Al2BNP2 (No. 8) was studied in GGA-PBEsol, where its bulk elastic modulus equals 135 GPa.